DFT results

compound & symmetry & case & method & remark & result \\
\hline
Ba2Ag2TeSF2 & P4mm, #99 & - & DFT-r2SCAN & - & field gradient Vzz (Ag) 1.19 ×10²¹ V/m²; field gradient's asymmetry (Ag) 0.34; field gradient Vzz (Te) 15.3 ×10²¹ V/m²; field gradient's asymmetry (Te) 0.00; field gradient Vzz (S) 0.23 ×10²¹ V/m²; field gradient's asymmetry (S) 0.00 \\
aluminum molybdenum oxide (Al2MoO6) & P42/mnm, #136 & Mo on the Al site, in the growth that favours it most & r2SCAN with HSE06 band edges & further charges may be stable; Its formation energy is below zero at every Fermi level, so either the crystal takes up this defect in bulk, or a competing phase that would limit it isn't listed & formation energy with Fermi level in mid gap -2.49 eV \\
intermetallic Tm2In3 & P4/m, #83 & - & DFT-r2SCAN & - & density 9.09 g/cm³; energy above competing phases 26 meV/atom; states at Fermi level 0.55 per eV per atom \\
sodium zinc sulfide (Na6ZnS4) & P63mc, #186 & - & DFT-r2SCAN & - & largest Pockels coefficient 3.05 pm/V; largest n3r 21.2 pm/V; largest n3r over the permittivity along the field 2.60 pm/V \\
CaCo2BP & I4mm & - & DFT-r2SCAN & - & reflectance (450 nm) 38 %; reflectance (550 nm) 55 %; reflectance (633 nm) 51 %; reflectance (650 nm) 52 % \\
intermetallic ZnSnBi2 & I-42d, #122 & In-on-Sn substitution, 1 in 8 & DFT-PBEsol & - & substitution energy -0.02 eV \\
yttrium titanium germanide (YTi6Ge4) & R-3m, #166 & - & DFT-r2SCAN & - & states at the Fermi level per eV per atom of its element (Y 4d) 0.56; states at the Fermi level per eV per atom of its element (Ti 3d) 0.96; states at the Fermi level per eV per atom of its element (Ge 4s) 0.009; states at the Fermi level per eV per atom of its element (Ge 4p) 0.13 \\
AuIn2 & Fm-3m & - & DFT-r2SCAN & - & cohesive energy 3.04 eV per atom \\
AgIn2Te3At & Cm & - & r2SCAN+rVV10 & - & electron density of states mass 0.17 m_e; effective density of conduction states at 300 K 1.7e+18 per cm³; distance to the next conduction band 0.60 eV; hole mass 0.53 m_e; hole density of states mass 1.4 m_e; effective density of valence states at 300 K 4.3e+19 per cm³ \\
CuTe(001) [Pmmn]/TaB2(10-11) [P6/mmm] junction & - & - & r2SCAN+rVV10 & - & work of separation 0.67 J/m²; shortest distance across 2.38 Å; contact potential 0.23 eV \\
amorphous Al2O3 & - & interstitial Al, mean over sites & DFT-HSE06 & this method missed its lab check; a learned potential made the glass; only 2 of 6 sites gave a value & vertical level above valence band (charge +2 to +1) 4.80 eV; vertical level below conduction band (charge +2 to +1) 0.80 eV \\
LiAlGeTe4 & I-4 & - & DFT-HSE06 & - & calculated least direct gap 2.12 eV \\
FrK3Br4 & Cmmm & - & PET-MAD-S 1.6 (machine-learned potential) & - & bulk modulus 12 GPa \\
Sr3ZnPtO6 & R-3c & N on O's site & DD-RSH-CAM & - & transition level above valence band (+1/0) 1.52 eV; transition level below conduction band (+1/0) 4.15 eV; transition level above valence band (0/-1) 2.90 eV; transition level below conduction band (0/-1) 2.78 eV \\
LaZnN & P42/mmc & on the lattice of LaNiN & rSCAN & - & calculated band gap 0.00 eV \\
LiNpSbS4 & Imma, #74 & - & r2SCAN+rVV10 & - & largest spin moment within a sphere 2.94 μB \\